Computed values

| compound | symmetry | system | experiment | theory | remark | result |
|---|---|---|---|---|---|---|
| CaTa6Sn6 | P6/mmm | - | - | r2SCAN | - | real part ε1 of the complex permittivity for 633 nm light 2.2; imaginary part of the dielectric constant at a wavelength of 633 nm 19 |
| hexagonal Sc3In | - | - | - | r2SCAN | - | N(EF) 0.77 per eV per atom |
| orthorhombic Cs5NbO4F2 | Amm2, #38 | - | - | r2SCAN+rVV10 | - | V/N 26 A^3/atom |
| Hf3PdAl3Si2 | P-62m | - | - | r2SCAN | - | unscreened free-electron (Drude) plasma energy 3.14 eV; smallest principal Drude plasma energy ħω_p 2.71 eV; lowest plasmon energy 18.10 eV; percentage of solar radiation absorbed by an opaque slab 44 %; visible light transmittance of a 10 nm film 23 %; spectral extent of optical hyperbolicity 0.00 eV |
| rhombohedral TlMg(SO4)2 | R-3, #148 | - | - | r2SCAN | - | m* of holes parallel to the (001) plane 4.0 mₑ; hole effective mass along the c axis 33 mₑ |
| CaYCo | C2/m | - | - | r2SCAN | - | main component Vzz of the EFG tensor at Co -3.68 ×10²¹ V/m²; (Vxx − Vyy)/Vzz at the Co site 0.45; size of the Co NMR quadrupolar coupling CQ 37.4 MHz; highest NQR transition frequency for Co 7.84 MHz |
| triclinic ZnIn2TeSe3 | P1, #1 | - | - | HSE06 + SOC | - | Seebeck coefficient S of the undoped material at 900 K -480 μV K⁻¹ |
| TaPd2 | Immm | (100) surface, 7.1 Å film | - | PET-MAD-S 1.6 (machine-learned potential) | - | specific surface energy 2.4 J/m² |
| tetragonal HfTi2Ga2 (100) surface | P4/mbm, #127 | 14.4-Å-thick slab | - | HSE06 | doubtful: it includes the strain energy of another functional's geometry | specific surface energy 2.2 J/m² |
| monoclinic Ca5MnO6 | C2/m, #12 | - | - | HSE06 | - | calculated Eg 4.5 eV |
| triclinic Mg4TiN4 | P-1, #2 | - | - | r2SCAN | - | K/G 1.75; longitudinal sound velocity vL 8.63 km s⁻¹; transverse speed of sound 4.91 km s⁻¹; average acoustic velocity 5.46 km s⁻¹; Debye temperature (ΘD) 713 K; minimum phonon thermal conductivity 2.0 W m⁻¹ K⁻¹ |
| monoclinic FeCoPd3 | P21/m, #11 | - | - | r2SCAN + SOC | - | magnetocrystalline anisotropy constant 0.93 MJ/m³; magnetic anisotropy ΔE 0.20 meV per magnetic atom; magnetic anisotropy field HK 2.2 T; hardness parameter κ 1.03; theoretical maximum energy product 218 kJ/m³; spin part of the magnetisation 1.05 T |
| monoclinic Nd2Te4O11 | C2/c, #15 | - | - | r2SCAN shifted to the HSE06 gap | 4f levels left out | direct absorption onset at α = 1 μm⁻¹ 4.83 eV; calculated absorption threshold measured from the band-gap energy 0.18 eV; direct absorption onset at α = 10 μm⁻¹ 4.96 eV; direct absorption coefficient at 589 nm 0.00 per μm; ideal solar conversion efficiency of a 0.5 micron thick PV cell without phonon-assisted absorption 0.0 % |
| monoclinic Sr2YSbO6 | P21/c, #14 | - | - | r2SCAN+rVV10 | - | ΔEf -3.0 eV per atom |
| rhombohedral Rh2S3 | R-3c, #167 | - | Rh2S3 (orthorhombic, Pbcn): band gap = 0.8 eV (thermal gap) | r2SCAN | - | non-SOC r2SCAN band gap 0.67 eV |
| rhombohedral ZnInGaO4 | R3m, #160 | point defect Nb_{Ga} | - | r2SCAN with HSE06 band edges | further charges may be stable | ZPL for capture of a valence-band hole (initial charge state +1) 2.62 eV; lattice relaxation energy for hole capture by the +1 charge state 0.89 eV; mean phonon energy ħω for hole capture at q = +1 77 meV; lower-bound Huang-Rhys factor for capture of a hole by the defect with charge +1 11.5 |
| hexagonal Ti4RuAlN2 | P-6m2, #187 | - | - | PBEsol | - | room-temperature resistivity 55 uOhm cm |
| tetragonal MnNiRh2 | I-4m2, #119 | - | - | r2SCAN | - | size of the Ni NMR quadrupolar coupling CQ 1.66 MHz; highest NQR transition frequency for Ni 0.828 MHz |
| BaMnTeO6 | P312 | - | - | r2SCAN+U | - | average atomic basin volume of barium from Bader analysis 25.8 Å³; average atomic basin volume of manganese from Bader analysis 6.8 Å³; average atomic basin volume of tellurium from Bader analysis 8.7 Å³; average atomic basin volume of oxygen from Bader analysis 15.1 Å³ |
| tetragonal LiAlSi2As4 | I-4, #82 | - | - | r2SCAN | - | calculated Eg 1.4 eV |
| CaGeO3 wollastonite | P-1 | - | - | r2SCAN | - | highest polar longitudinal optical phonon frequency 957 cm⁻¹ |
| triclinic CrTiO3 | P1, #1 | - | - | r2SCAN+U | - | G-modulus 96.7 GPa; elastic modulus (E) 252 GPa; Poisson ratio 0.30; calculated density 4.79 g/cm^3; K 214 GPa; universal anisotropy index (5G_V/GR + KV/KR − 6) 0.16 |
| monoclinic CuFeO(AsO4) | C2/c, #15 | - | - | HSE06 | - | ΔEf -1.3 eV per atom |
| BaTiO3 | P21/m | - | BaTiO3 (tetragonal, P4mm): density = 6000 kg/m³, or 6 g/cm³ | r2SCAN | - | ΔE_hull 74 meV atom⁻¹; energy of cohesion 6.38 eV per atom; calculated density 4.03 g/cm^3 |